{"formula": "monoclinic Re3S5Te", "sg": "Cm", "xc": "rVV10", "lowest optical-branch frequency at the BZ center (negative for an imaginary mode) [cm⁻¹]": -66.51}
{"formula": "monoclinic Zr5Fe", "sg": "C2/m", "xc": "r2SCAN meta-GGA", "elastic constant C46 [GPa]": -13.2}
{"formula": "Co2(TeO3)Cl2", "sg": "P21/m", "case": "at 300 K", "xc": "r2SCAN+U+rVV10", "a-axis lattice thermal conductivity of a single 100 nm grain [W m⁻¹ K⁻¹]": 2.5, "κL ∥ b (within one 100 nm grain) [W m⁻¹ K⁻¹]": 2.8, "intragranular κ_lat along the c axis (grain size 100 nm) [W m⁻¹ K⁻¹]": 0.99}
{"formula": "orthorhombic TaNbB(110) surface", "sg": "Cmcm", "case": "top layer Nb, then Ta", "xc": "r2SCAN meta-GGA", "mean tensile surface stress (τ11 + τ22)/2 [N/m]": 1.9}